DFT-HSE06 gives an Au-for-Ru substitution (Au_{Ru}) in Ta3Ru (space group P4/mmm, no. 123) (sublattice concentration 1/8) a density of states within about 0.4 eV of the Fermi energy of 0.408 states/eV per atom. DFT-r2SCAN gives YAlWS6 (space group P312, no. 149) a crystal density of 4.233 g/cm3, an average nearest-neighbor distance ⟨dNN⟩ of 2.421 Å, a lattice parameter a of 6.182 Å, a lattice parameter c of 5.832 Å and an average distance from the S site to its 2 nearest neighbors of 2.384 Å. DFT-r2SCAN gives Sr2AgIn6 (space group P-3m1, no. 164) a free-carrier plasma energy without interband screening of 4.93 eV, a minimum unscreened ħω_p over polarizations of 4.20 eV, an energy of the lowest plasmon mode of 10.86 eV, a plasmonic quality factor −ε1/ε2 at 633 nm of 0.86, a fraction of incident sunlight absorbed by an opaque specimen of 29 % and a T_lum (film thickness 10 nm) of 29 %. DFT-r2SCAN gives Ba20RhRu11O48 (space group Pm, no. 6) a magnetization of 0.030 T and a spin polarization of the density of states at the Fermi level of 40 %. DFT-r2SCAN gives HfZrAg6 (space group Pmm2, no. 25) a V/N of 18.1 A^3/atom. SevenNet-l3i5 (machine-learned potential) predicts that Y4Se3STe2 (space group C2, no. 5) has a GH of 18.11 GPa, a Young's modulus (Voigt–Reuss–Hill average) of 46.78 GPa, an ω_max(Γ) of the simulation cell of 244.5 cm⁻¹, a mixing energy relative to Y2Se2Te and Y2S2Te in the Immm structure of 3.598 meV/atom, an isotropic Poisson ratio (VRH) of 0.291 and a longitudinal sound speed in the polycrystalline material of 3.677 km/s. DFT-HSE06 predicts that a (11-20) film of Y2PtTe (about 10 Å thick (on the ordered crystal's own axes), with Ir for the outermost Pt) has an E_vac − EF of 3.52 eV. DFT-HSE06 predicts that a S–Sn defect pair (S_{O}–Sn_{Ga}) in beta-Ga2O3 (space group C2/m, no. 12) has a transition level (3+/+) above Ev of 1.15 eV and a transition level (3+/+) below Ec of 3.03 eV. r²SCAN + SOC predicts that electrons in Ba3Mg2Cu2P4 (space group P-3m1) (remark: The undoped crystal's own electrons and holes change the coefficient by 10 μV/K or more up to 10¹⁸ per cm³ at 300 K, up to 10¹⁹ at 600 K and up to 10²⁰ at 900 K, and the second set's often at heavier doping and lower temperature too. Those values, of which some even have their sign reversed, hang on the gap, and on giving electrons and holes the same relaxation time. r2SCAN usually makes a gap too narrow. HSE06 gives these bands a gap of 0.72 eV) has a Seebeck coefficient S at T = 300 K and doping concentration 1e+18 cm⁻³ of -446 μV K⁻¹, a Seebeck coefficient S at T = 300 K and doping concentration 1e+19 cm⁻³ of -363 μV K⁻¹, a Seebeck coefficient S at T = 300 K and doping concentration 1e+20 cm⁻³ of -170 μV K⁻¹ and a Seebeck coefficient S at T = 300 K and doping concentration 1e+21 cm⁻³ of -40 μV K⁻¹. r²SCAN with HSE06 band edges predicts that O vacancy in Sm2O2(CN2) (space group P-3m1) (remark: further charges may be stable) has a ZPL energy for hole capture by the +1 charge state of 2.63 eV, a reorganization energy for hole capture by the q = +1 defect of 1.03 eV, a mean phonon energy of the q → q + 1 hole-capture transition with q = +1 of 47 meV, a S (Huang–Rhys, lower bound) for h⁺ capture at q = +1 of 21.8, a crossing-point barrier for nonradiative multiphonon hole capture by the center in charge state +1 of 0.62 eV and a PL peak position for radiative hole capture by the +1 charge state of 1.60 eV. DFT-r2SCAN gives Ca2NiAu3Al4 (space group P-4m2, no. 115) a Bader partial charge averaged over Ca sites of 1.43 e, a Bader partial charge averaged over Ni sites of -1.15 e, a Bader partial charge averaged over Au sites of -2.69 e and a Bader partial charge averaged over Al sites of 1.58 e. r²SCAN+rVV10 with HSE06 band edges gives a FePd(001) contact to FeP2(101) (remark: this method failed a lab check: a barrier's change between two metals on one substrate) an electron barrier height of 0.73 eV and a hole barrier height of 0.89 eV. DFT-r2SCAN predicts that Sr2Ir2Si2B (space group C2/m) has a principal component of the electric field gradient at the strontium site of 2.44 ×10²¹ V/m², a strontium electric field gradient (EFG) asymmetry parameter of 0.57, a magnitude of the Sr quadrupole coupling constant of 18.0 MHz, a highest zero-field quadrupole resonance frequency of the Sr nuclei of 2.92 MHz, a principal component of the electric field gradient at the silicon site of 4.13 ×10²¹ V/m² and a silicon electric field gradient (EFG) asymmetry parameter of 0.53. DFT-r2SCAN gives LaRuPtGa2 (space group P4/nmm, no. 129) a bulk resistivity times mean free path along the axis where the product is largest of 21.1 ×10⁻¹⁶ Ω m². TPSSh predicts that Ti6Ga2O (space group Fm-3m) (remark: doubtful) has a calculated band gap of 0.43 eV. DFT-PBEsol gives K2MnFeC6N6 (space group Fm-3m, no. 225) a lowest q = 0 optical phonon frequency ν_opt (minus sign if imaginary) of -40.42 cm⁻¹. DFT-r2SCAN gives CsPdRhF6 (space group Imma, no. 74) a net magnetization of 0.00 μB per atom. DFT-HSE06 gives AuIrF6 (space group P-1) a calculated band gap of 1.77 eV. Eliashberg theory (on r²SCAN's linear response, with PBEsol's spin-orbit correction) predicts that Ca2TlIn (space group Fm-3m) (spin-orbit: if heavy) has a r2SCAN-based isotropic Migdal–Eliashberg critical temperature corrected for spin-orbit interaction where applicable of 0.8 K, a superconducting transition temperature from anisotropic Eliashberg theory in r2SCAN, including any correction for spin-orbit coupling of 0.8 K, an electron-phonon coupling parameter λel-ph of 0.56, a logarithmic average phonon frequency ω_log in r2SCAN, including any spin-orbit correction of 6.4 meV, a γ (r2SCAN, with SOC correction if any) of 6.79 mJ/(mol K²) and an intrinsic London penetration depth from r²SCAN, with any correction for spin-orbit coupling of 43 nm. PET-OMat-S+D3(BJ) (machine-learned potential) gives Li2AcInSe3S (space group Cm, no. 8) a ΔHf of -1.32 eV per atom. r²SCAN shifted to the HSE06 gap gives Li3Lu(BO3)2 (space group P2_1/c, no. 14) a long-wavelength index of refraction of 1.66, an optical dielectric constant of 2.76, a n(589 nm) of 1.68, a Δn(λ → ∞) of 0.028, a birefringence at 589 nm of 0.029 and an Abbe number of 65. DFT (LDA) predicts that GeBi2Sb2Te7 (space group P-3m1, no. 164) (remark: without LO-TO splitting) has a top zone-centre optical mode of 168 cm⁻¹. DFT-r2SCAN gives the AlNbO4(0 1 0) surface (space group P2_12_12, no. 18) (thickness t = 4.9 Å) a surface EA of 3.85 eV. HISS predicts that the Nb6Cu7(10-11) surface (space group R-3m, no. 166) (thickness t = 8.4 Å) (remark: doubtful: it includes the strain energy of another functional's geometry) has a surface energy γ of 2.23 J/m^2. r²SCAN+rVV10 gives a-Ge8Sb39Te53 (remark: a learned potential made the glass; its conductivities tend to be high) a Cahill-Pohl minimum thermal conductivity at 300 K of 0.25 W/(m K), a Cahill-Pohl minimum thermal conductivity at high temperature of 0.25 W/(m K), a vL of 2.26 km/s and a shear sound velocity of 1.25 km/s. r²SCAN+rVV10 gives ZnBeTe2 (space group I-42d, no. 122) (temperature: 300, grain: 20) a c-axis κ_lat at 300 K from first-principles Boltzmann transport (r²SCAN) of 15.88 W/(m K). DFT-PBEsol gives Li3Sb (space group Fm-3m, no. 225) a calculated band gap of 0.72 eV. Experimentally, Li3Sb (Fm-3m) has a band gap of 1.25 eV (β). DFT-HSE06 gives Cd3Zn4SSe6 (space group Cm, no. 8) (under uniaxial strain of -0.75% in the [010] direction) a calculated band gap of 1.89 eV. r²SCAN+rVV10 gives the RbCl(110)/Sc2Te3(001) interface a work of separation per unit area of 0.511 J/m^2, a d_min (film–substrate) of 2.44 Å and an interface dipole potential of -1.85 eV. r²SCAN with HSE06 band edges gives Y vacancy in YAlTeO6 (space group P-31c) a zero-phonon line for electron capture in charge state -2 of 3.20 eV, a relaxation energy E_rel (electron capture, initial charge -2) of 1.36 eV, an average phonon energy ⟨ħω⟩ for electron trapping at a defect of charge -2 of 69 meV, a HR factor S, lower limit (e⁻ capture, charge state -2) of 19.6, a classical activation energy for non-radiative electron capture by a centre of charge -2 of 0.63 eV and a vertical emission energy for radiative electron capture by the -2 state of 1.85 eV. DFT-r2SCAN predicts that Ca6CuAg5 (space group Cmmm, no. 65) has an absorption cross section per particle volume (C_abs/V) for a small sphere immersed in water, 400 to 700 nm of 45 μm²/μm³ and an absorption cross section per particle volume (C_abs/V) for a small sphere immersed in water, 700 to 1350 nm of 7.9 μm²/μm³. DFT-r2SCAN predicts that Ba2AlTaO6 (space group Fm-3m, no. 225) (600 K) has a lattice component of thermal conductivity (κl) of 4.2 W/(m K), a monoisotopic lattice thermal conductivity of 4.2 W/(m K), a lattice thermal conductivity at a grain size of 100 nm of 3.3 W/(m K), a lattice thermal diffusivity αL of 1.4 mm²/s, a volumetric heat capacity at constant volume of 3.06 MJ/(m³ K) and a heat-capacity-weighted anharmonic phonon linewidth as a percentage of frequency of 4.2.